formula & space group & case & method & remark & surface energy [J/m²] \\
\hline
cubic AlGeRu$_2$(1 1 0) & #225 & - & r²SCAN & - & 1.96 \\
HgZnS2 & R3m & (01-18) surface & r²SCAN & - & 0.34 \\
monoclinic Co$_2$O$_{11}$Se$_2$V$_2$(1 0 2) & #11 & top layer O, then O, 3 O, O$_4$Se, Co$_2$V$_2$O$_2$ and Se & r²SCAN+U & - & 0.43 \\
trigonal Ge$_9$Pd$_{25}$(10$\bar{1}$0) & #147 & top layer Pd, then Pd and Pd$_4$Ge$_3$ & r²SCAN & - & 1.43 \\
orthorhombic O$_5$Si$_2$Sr(1 1 0) & #64 & top layer a half layer of Si$_2$O$_4$, then SrSiO$_3$, SrSiO$_3$ and Si$_2$O$_4$ & r²SCAN & - & 1.07 \\
Ti5Cu & Cmmm & (100) surface, 8.0 Å film & SevenNet-0 (machine-learned potential) & - & 1.64 \\
hexagonal C$_2$NbSc(11$\bar{2}$0) & #194 & 8.0 Å film & HSE & doubtful: it includes the strain energy of another functional's geometry & 2.76 \\
hexagonal GdInO$_3$(10$\bar{1}$0) & - & - & r²SCAN & - & 1.18 \\
monoclinic CF$_6$O$_2$Te(0 2 1) & #10 & - & r²SCAN+rVV10 & - & 0.12 \\
orthorhombic CoV$_5$(0 1 0) & #65 & 6.1 Å film & MEAM (force field) & - & 2.61 \\
Ti2Pt2Pd & P4/mbm & (100) surface, 7.3 Å film & r²SCAN+SOC & doubtful: it includes the strain energy of another functional's geometry & 2.30 \\
rhombohedral Ag$_2$SrZn(11$\bar{2}$0) & #160 & 6.8 Å film & rev-vdW-DF2 & doubtful: it includes the strain energy of another functional's geometry & 0.77 \\
YZrNbB6 & P6mm & (10-12) surface & r²SCAN & - & 2.88 \\
Ag2CdSiTe3S & Cm & (001) surface, another cut & r²SCAN+rVV10 & may be polar & 0.73 \\
monoclinic Ga$_{16}$PoSe$_{16}$Sr$_7$Te$_{16}$(1 0 0) & #3 & - & r²SCAN & - & 0.33 \\
monoclinic HfN$_4$TiZn$_2$(1 0 1) & #7 & - & r²SCAN & - & 1.45 \\